{"formula": "hafnium fluoride", "sg": "P21/c, #14", "xc": "r2SCAN shifted to the HSE06 gap", "refractive index n along [010] at λ = 589 nm": 1.59, "real part of the refractive index at 589 nm with the electric field 12° off the a axis": 1.60, "refractive index at 28° from [001] at a wavelength of 589 nm": 1.61}
{"formula": "Ti2FePt2CuAl2", "sg": "P-4m2, #115", "xc": "r²SCAN", "magnetic moment per atom [μ_B/atom]": 0.00}